Simulation summary

SrZn2 [P4/nmm] by DFT (LDA) → unit cell volume (Z = 2) 129.4 Å³
In4Ga3P6As [Cm] by PET-OMat-S (machine-learned potential) → cell volume 681.9 Å³, number of atoms in the cell 28, volume per atom 24.35 Å³
Kr [Fm-3m] by rVV10 → unit cell volume (4 atoms) 167.5 Å³, volume per atom 41.88 Å³
LaZnAl2Si [Fmm2] by vdW-DF2 → cell volume 419.5 Å³, number of atoms in the cell 20, volume per atom 20.97 Å³
ScTaRu2 [Fm-3m] by DFT-PBEsol → conventional cell volume (Z = 4) 248.5 Å³
TaVP2O10 [P4mm] by PET-OMat-S (machine-learned potential) → unit cell volume (Z = 1) 169.4 Å³
In3AlO6 [R3] by DFT-PBEsol → cell volume V (hexagonal axes) 347.0 Å³, number of formula units Z 3
GeAs2Te4 [R-3m] by r2SCAN+rVV10 → volume of the unit cell (hexagonal axes) 583.7 Å³, number of formula units Z 3
TaSnS3Te [P3m1] by DFT (LDA) → conventional cell volume (6 atoms) 127.3 Å³
MnBi2S4 [R-3m] by rev-vdW-DF2 → unit cell volume (hexagonal axes) 491.2 Å³, number of atoms in the cell 21
1T-CoTe2 by rev-vdW-DF2 → volume of the unit cell 67.16 Å³, number of atoms in the cell 3, volume per atom 22.39 Å³
C14 YOs2 by DFT-HSE06 → unit-cell volume (12 atoms) 212.3 Å³
Ta6AlSiC4 [P-6m2] by DFT-PBE → cell volume V 158.1 Å³, number of atoms in the cell 12
Rb2Au2Sb [P-3m1] by DFT-r2SCAN → cell volume V 347.0 Å³, number of atoms in the cell 10
CsRbTeF4Br2 [I-4m2] by DFT-PBEsol → volume of the conventional unit cell 526.8 Å³, number of formula units Z 2
AuNiO2 [R-3m] by r2SCAN+rVV10 → conventional cell volume (hexagonal axes) 135.0 Å³, number of formula units Z 3
Mg3V2O8 [R-3m] by DFT-r2SCAN → cell volume V (hexagonal axes) 426.7 Å³, number of formula units Z 3
CdZnHg2Se3Te [Cm] by DFT-PBEsol → volume of the unit cell 454.5 Å³, number of formula units Z 2, volume per atom 28.41 Å³
AgZnScS3 [R3m] by DFT-PBEsol → unit cell volume (hexagonal axes, 36 atoms) 739.1 Å³
ScNiP [F-43m] by WC → unit cell volume 177.7 Å³, number of formula units Z 4, volume per atom 14.81 Å³
C14 VBe2 by DFT-r2SCAN → unit-cell volume 116.3 Å³, number of formula units Z 4
SrTiIr [P4/nmm] by PET-OMAD-S (machine-learned potential) (remark: doubtful: it relaxed to a cell whose proportions differ from the given one's by over 8%) → unit-cell volume 143.6 Å³, number of formula units Z 2
GeF4 [I-43m] by r2SCAN+rVV10 → unit-cell volume (Z = 2) 146.4 Å³, volume per atom 14.64 Å³
W3TeO12 [R-3] by r2SCAN+U → unit cell volume (hexagonal axes) 602.4 Å³, number of formula units Z 3